crystal & functional & unit-cell volume [Å³] & number of atoms in the cell & volume per atom [Å³] \\
\hline
orthorhombic silicon disulfide & PBE+D3(BJ) & 285.8 & 12 & 23.81 \\